Computed values

Compound & Symmetry & Functional & Unit cell volume (hexagonal axes) [Å³] & Number of formula units Z \\
\hline
InGa3P2As2 & R3m & PET-OMAD-S (machine-learned potential) & 544.5 & 3 \\